MACE-MPA-0 (machine-learned potential) run on ScAlO3 in R3c finished: unit cell volume (hexagonal axes, 30 atoms) = 300.6 Å³
GGA-PBEsol run on PbGe9 in Cm finished: unit cell volume = 494.6 Å³, number of formula units Z = 2
r²SCAN run on IrOF3 in Cc finished: cell volume V (20 atoms) = 264.6 Å³
r2SCAN+rVV10 run on Zn₃Cu₂Ba in Cmcm finished: volume of the conventional unit cell = 436.1 Å³, number of formula units Z = 4, volume per atom = 18.17 Å³
r2SCAN+rVV10 run on cubic perovskite MgCsF₃ finished: unit-cell volume = 72.35 Å³, number of atoms in the cell = 5
PET-OMAD-S (machine-learned potential) run on Ti₃Zr in Pm-3m finished: cell volume V = 72.21 Å³, number of formula units Z = 1
LDA run on Mo in Im-3m finished: volume of the conventional unit cell (2 atoms) = 30.21 Å³, volume per atom = 15.11 Å³
GGA-PBEsol run on TaSiC2 in R3m finished: unit-cell volume (hexagonal axes, 12 atoms) = 146.0 Å³, volume per atom = 12.17 Å³
LC-ωPBE run on Y2Ga2AlAs5 in R3m finished: unit-cell volume (hexagonal axes) = 781.3 Å³, number of atoms in the cell = 30, volume per atom = 26.04 Å³
MACE-MPA-0 (machine-learned potential) run on BiZnP in P3m1 finished: unit cell volume (Z = 1) = 66.34 Å³, volume per atom = 22.11 Å³
optB88-vdW run on ordered Sc₂Se₀.₅Te₂.₅ in R-3m finished: unit cell volume (hexagonal axes, 30 atoms) = 875.7 Å³, volume per atom = 29.19 Å³
r²SCAN run on Ir₄Lu₃La in P4/mmm finished: volume of the unit cell (8 atoms) = 156.5 Å³
GGA-PBE run on YScInN3 in P3m1 finished: unit cell volume = 78.86 Å³, number of formula units Z = 1
r2SCAN+D4 run on Ti₄ZrN₂ in R-3m finished: unit cell volume (hexagonal axes, 21 atoms) = 290.6 Å³
r²SCAN run on Zr5GaSb3 in P63/mcm finished: cell volume (Z = 2) = 380.7 Å³
MACE-MPA-0 (machine-learned potential) run on Sn₂AgNi₃Sb in Cm finished: unit-cell volume = 248.7 Å³, number of atoms in the cell = 14